{"compound": "amorphous Si34Nb33Ta28Pb5 oxide", "method": "r²SCAN+rVV10", "remark": "a learned potential made the glass", "average BEC of Nb [e]": 5.59, "average BEC of O [e]": -2.21, "average BEC of Pb [e]": 3.07, "average BEC of Si [e]": 3.89, "average BEC of Ta [e]": 5.81}
{"compound": "amorphous germanium-antimony-selenium (7 at.% Ge, 32 at.% Sb and 61 at.% Se)", "method": "r²SCAN+rVV10", "remark": "a learned potential made the glass", "average BEC of Ge [e]": 2.60, "average BEC of Sb [e]": 3.07, "average BEC of Se [e]": -1.90}
{"compound": "amorphous antimony-sulfur (46 at.% Sb and 54 at.% S)", "method": "r²SCAN+rVV10", "remark": "a learned potential made the glass", "average BEC of S [e]": -2.19, "average BEC of Sb [e]": 2.58}
{"compound": "amorphous Ge14.2Zr10Nb5.8Si2.3O67.6", "method": "r²SCAN+rVV10", "remark": "a learned potential made the glass", "average BEC of Ge [e]": 3.66, "average BEC of Nb [e]": 5.44, "average BEC of O [e]": -2.12, "average BEC of Si [e]": 3.60, "average BEC of Zr [e]": 5.09}
{"compound": "amorphous Ge44Si26Se30", "method": "r²SCAN+rVV10", "remark": "a learned potential made the glass", "average BEC of Ge [e]": 0.77, "average BEC of Se [e]": -1.94, "average BEC of Si [e]": 0.99}
{"compound": "amorphous Ta15Bi6.1Hf5.7Ti5.1O68.2", "method": "r²SCAN+rVV10", "remark": "a learned potential made the glass", "average BEC of Bi [e]": 4.35, "average BEC of Hf [e]": 5.32, "average BEC of O [e]": -2.56, "average BEC of Ta [e]": 6.15, "average BEC of Ti [e]": 4.94}
{"compound": "amorphous Al23.5Si11.9Ti1.9O62.8", "method": "r²SCAN+rVV10", "remark": "a learned potential made the glass", "average BEC of Al [e]": 2.77, "average BEC of O [e]": -1.77, "average BEC of Si [e]": 3.23, "average BEC of Ti [e]": 3.91}
{"compound": "amorphous In22.1Sn7.9Mg7.5Si2O60.5", "method": "r²SCAN+rVV10", "remark": "a learned potential made the glass", "average BEC of In [e]": 3.23, "average BEC of Mg [e]": 2.10, "average BEC of O [e]": -2.06, "average BEC of Si [e]": 3.25, "average BEC of Sn [e]": 3.93}
{"compound": "amorphous Ta25.4Al4.5O70.1", "method": "r²SCAN+rVV10", "remark": "a learned potential made the glass", "average BEC of Al [e]": 3.43, "average BEC of O [e]": -2.39, "average BEC of Ta [e]": 5.99}
{"compound": "amorphous indium-arsenic-selenium (5 at.% In, 32 at.% As and 63 at.% Se)", "method": "r²SCAN+rVV10", "remark": "a learned potential made the glass", "average BEC of As [e]": 1.85, "average BEC of In [e]": 2.83, "average BEC of Se [e]": -1.19}
{"compound": "amorphous Ta71Si24Ga5 oxide", "method": "r²SCAN+rVV10", "remark": "a learned potential made the glass", "average BEC of Ga [e]": 3.20, "average BEC of O [e]": -2.24, "average BEC of Si [e]": 3.97, "average BEC of Ta [e]": 5.77}
{"compound": "amorphous Al27.6La12.4O60", "method": "r²SCAN+rVV10", "remark": "a learned potential made the glass", "average BEC of Al [e]": 2.70, "average BEC of La [e]": 3.95, "average BEC of O [e]": -2.05}